First-principles data

1. tetragonal Ti₂NbIr (P4₂/mmc, #131): DFT-r2SCAN distance to the convex hull 0.0 meV per atom, cohesive energy 6.33 eV per atom, DOS at EF 0.72 per eV per atom, band-structure Sommerfeld coefficient γ_band 6.80 mJ/(mol K²), mass density 9.80 g cm⁻³, formation energy with SOC -0.604 eV per atom
2. CaPd3In5 (Cmcm): DFT-r2SCAN distance to the convex hull 169 meV per atom, cohesive energy 3.39 eV per atom, DOS at EF 0.35 per eV per atom, band-structure Sommerfeld coefficient γ_band 7.38 mJ/(mol K²), mass density 7.48 g cm⁻³
3. orthorhombic Co₂As (Amm2, #38): DFT-r2SCAN distance to the convex hull 136 meV per atom, cohesive energy 4.11 eV per atom, DOS at EF 0.60 per eV per atom, band-structure Sommerfeld coefficient γ_band 4.26 mJ/(mol K²), mass density 8.81 g cm⁻³; vs observed: Co2As (phase not stated): density 8.28 g/cm³
4. tetragonal Mg₂Bi (I4/mmm, #139): DFT-r2SCAN distance to the convex hull 53 meV per atom, cohesive energy 2.12 eV per atom, DOS at EF 0.21 per eV per atom, band-structure Sommerfeld coefficient γ_band 1.50 mJ/(mol K²), mass density 5.69 g cm⁻³, formation energy with SOC -0.195 eV per atom
5. BaCu6Ge2 (P4/mmm): DFT-r2SCAN distance to the convex hull 68 meV per atom, cohesive energy 3.83 eV per atom, DOS at EF 0.38 per eV per atom, band-structure Sommerfeld coefficient γ_band 8.01 mJ/(mol K²), mass density 7.18 g cm⁻³
6. orthorhombic IrGe₄ (Ccce, #68): DFT-r2SCAN distance to the convex hull 139 meV per atom, cohesive energy 4.55 eV per atom, DOS at EF 0.22 per eV per atom, band-structure Sommerfeld coefficient γ_band 2.60 mJ/(mol K²), mass density 9.25 g cm⁻³, formation energy with SOC -0.015 eV per atom
7. orthorhombic CaPdPtIn₅ (Imm2, #44): DFT-r2SCAN distance to the convex hull 74 meV per atom, cohesive energy 3.52 eV per atom, DOS at EF 0.30 per eV per atom, band-structure Sommerfeld coefficient γ_band 5.60 mJ/(mol K²), mass density 8.28 g cm⁻³, formation energy with SOC -0.535 eV per atom
8. cubic ScHfPtCu (F4̄3m, #216): DFT-r2SCAN distance to the convex hull 69 meV per atom, cohesive energy 5.70 eV per atom, DOS at EF 0.65 per eV per atom, band-structure Sommerfeld coefficient γ_band 6.16 mJ/(mol K²), mass density 11.48 g cm⁻³, formation energy with SOC -0.716 eV per atom
9. HfV6P4 (P-6m2): DFT-r2SCAN distance to the convex hull 59 meV per atom, cohesive energy 5.29 eV per atom, DOS at EF 0.56 per eV per atom, band-structure Sommerfeld coefficient γ_band 14.4 mJ/(mol K²), mass density 6.79 g cm⁻³, formation energy with SOC -0.930 eV per atom
10. orthorhombic La₆Zn₅Sb (Cmmm, #65): DFT-r2SCAN distance to the convex hull 53 meV per atom, cohesive energy 3.27 eV per atom, DOS at EF 0.84 per eV per atom, band-structure Sommerfeld coefficient γ_band 23.8 mJ/(mol K²), mass density 6.48 g cm⁻³, formation energy with SOC -0.483 eV per atom
11. monoclinic Au₄SnSb (C2/m, #12): DFT-r2SCAN distance to the convex hull 73 meV per atom, cohesive energy 3.23 eV per atom, DOS at EF 0.37 per eV per atom, band-structure Sommerfeld coefficient γ_band 5.28 mJ/(mol K²), mass density 13.45 g cm⁻³, formation energy with SOC 0.022 eV per atom
12. trigonal Cs₃LiMn₂Br₉ (P3̄m1, #164): r2SCAN+U+rVV10 distance to the convex hull 19 meV per atom, DOS at EF 0.14 per eV per atom, band-structure Sommerfeld coefficient γ_band 5.0 mJ/(mol K²), mass density 4.53 g cm⁻³
13. trigonal BaIn₂Ge₂ (P3̄m1, #164): DFT-r2SCAN distance to the convex hull 0.0 meV per atom, cohesive energy 3.36 eV per atom, DOS at EF 0.07 per eV per atom, band-structure Sommerfeld coefficient γ_band 0.85 mJ/(mol K²), mass density 5.97 g cm⁻³
14. orthorhombic Nb₄AlC₂ (Cmcm, #63): DFT-r2SCAN distance to the convex hull 46 meV per atom, cohesive energy 6.91 eV per atom, DOS at EF 0.41 per eV per atom, band-structure Sommerfeld coefficient γ_band 6.79 mJ/(mol K²), mass density 7.14 g cm⁻³
15. LaSi10 (P63/mmc): DFT-r2SCAN distance to the convex hull 281 meV per atom, cohesive energy 4.51 eV per atom, DOS at EF 0.32 per eV per atom, band-structure Sommerfeld coefficient γ_band 8.4 mJ/(mol K²), mass density 3.68 g cm⁻³
16. orthorhombic Y₅ScPd₆ (Immm, #71): DFT-r2SCAN distance to the convex hull 39 meV per atom, cohesive energy 4.98 eV per atom, DOS at EF 0.58 per eV per atom, band-structure Sommerfeld coefficient γ_band 16.3 mJ/(mol K²), mass density 7.49 g cm⁻³
17. monoclinic Rb₂Pa₂UTe₆ (C2/m, #12): r2SCAN+rVV10 distance to the convex hull 30 meV per atom, cohesive energy 4.45 eV per atom, DOS at EF 0.41 per eV per atom, band-structure Sommerfeld coefficient γ_band 10.6 mJ/(mol K²), mass density 6.15 g cm⁻³, formation energy with SOC -1.130 eV per atom
18. Dy3Fe2Si3 (Cmcm): DFT-r2SCAN distance to the convex hull 34 meV per atom, DOS at EF 0.60 per eV per atom, band-structure Sommerfeld coefficient γ_band 11.28 mJ/(mol K²), mass density 7.59 g cm⁻³, total magnetic moment without the 4f contribution 0.00 μB per formula unit
19. tetragonal MgCo₅Al₄ (P4/mmm, #123): DFT-r2SCAN distance to the convex hull 65 meV per atom, cohesive energy 4.34 eV per atom, DOS at EF 0.23 per eV per atom, band-structure Sommerfeld coefficient γ_band 5.4 mJ/(mol K²), mass density 6.05 g cm⁻³
20. orthorhombic La₂NiPdZn₄ (Amm2, #38): DFT-r2SCAN distance to the convex hull 6 meV per atom, cohesive energy 3.32 eV per atom, DOS at EF 0.44 per eV per atom, band-structure Sommerfeld coefficient γ_band 8.32 mJ/(mol K²), mass density 7.59 g cm⁻³
21. TaNb6Ru5 (Cmmm): DFT-r2SCAN distance to the convex hull 74 meV per atom, cohesive energy 6.74 eV per atom, DOS at EF 0.92 per eV per atom, band-structure Sommerfeld coefficient γ_band 26.0 mJ/(mol K²), mass density 10.71 g cm⁻³, formation energy with SOC -0.242 eV per atom
22. Sr2Ag4Ga3Sn (P-4m2): DFT-r2SCAN distance to the convex hull 68 meV per atom, cohesive energy 3.00 eV per atom, DOS at EF 0.41 per eV per atom, band-structure Sommerfeld coefficient γ_band 9.8 mJ/(mol K²), mass density 6.84 g cm⁻³, formation energy with SOC -0.320 eV per atom
23. LaMg8 (I4/mmm): DFT-r2SCAN distance to the convex hull 62 meV per atom, cohesive energy 1.99 eV per atom, DOS at EF 0.30 per eV per atom, band-structure Sommerfeld coefficient γ_band 6.30 mJ/(mol K²), mass density 2.47 g cm⁻³
24. trigonal Cs₃AgPb₂Br₉ (P3̄m1, #164): r2SCAN+rVV10 distance to the convex hull 27 meV per atom, cohesive energy 3.00 eV per atom, DOS at EF 0.32 per eV per atom, band-structure Sommerfeld coefficient γ_band 11.4 mJ/(mol K²), mass density 4.96 g cm⁻³, formation energy with SOC -1.301 eV per atom
25. hexagonal BaCaPd₄In₂ (P6̄m2, #187): DFT-r2SCAN distance to the convex hull 26 meV per atom, cohesive energy 3.86 eV per atom, DOS at EF 0.42 per eV per atom, band-structure Sommerfeld coefficient γ_band 7.84 mJ/(mol K²), mass density 7.41 g cm⁻³
26. monoclinic Gd₂Y₂CBr₅ (C2/m, #12): r2SCAN+rVV10 distance to the convex hull 4 meV per atom, cohesive energy 4.91 eV per atom, DOS at EF 0.21 per eV per atom, band-structure Sommerfeld coefficient γ_band 5.0 mJ/(mol K²), mass density 5.76 g cm⁻³
27. tetragonal Ca₂TiIr₄Si₃ (P4̄m2, #115): DFT-r2SCAN distance to the convex hull 0.0 meV per atom, cohesive energy 6.12 eV per atom, DOS at EF 0.41 per eV per atom, band-structure Sommerfeld coefficient γ_band 9.7 mJ/(mol K²), mass density 9.48 g cm⁻³, formation energy with SOC -0.964 eV per atom
28. rhombohedral Sn₃S₄ (R3̄m, #166): r2SCAN+rVV10 distance to the convex hull 97 meV per atom, cohesive energy 3.67 eV per atom, DOS at EF 0.28 per eV per atom, band-structure Sommerfeld coefficient γ_band 4.62 mJ/(mol K²), mass density 4.89 g cm⁻³, formation energy with SOC -0.417 eV per atom
29. monoclinic Nb₄V₂Ge₃C₃ (C2/c, #15): DFT-r2SCAN distance to the convex hull 20 meV per atom, cohesive energy 6.36 eV per atom, DOS at EF 0.44 per eV per atom, band-structure Sommerfeld coefficient γ_band 12.5 mJ/(mol K²), mass density 7.47 g cm⁻³
30. tetragonal Hf₂Ni₂Ir₂ZnAl (P4̄m2, #115): DFT-r2SCAN distance to the convex hull 58 meV per atom, cohesive energy 5.89 eV per atom, DOS at EF 0.46 per eV per atom, band-structure Sommerfeld coefficient γ_band 8.64 mJ/(mol K²), mass density 13.36 g cm⁻³, formation energy with SOC -0.725 eV per atom
31. hexagonal Ti₂Ta₃Ru (P6₃/mmc, #194): DFT-r2SCAN distance to the convex hull 186 meV per atom, cohesive energy 6.70 eV per atom, DOS at EF 0.41 per eV per atom, band-structure Sommerfeld coefficient γ_band 5.88 mJ/(mol K²), mass density 11.49 g cm⁻³, formation energy with SOC -0.110 eV per atom
32. Co5Ge3 (Cmmm): DFT-r2SCAN distance to the convex hull 97 meV per atom, cohesive energy 4.39 eV per atom, DOS at EF 0.55 per eV per atom, band-structure Sommerfeld coefficient γ_band 10.32 mJ/(mol K²), mass density 9.22 g cm⁻³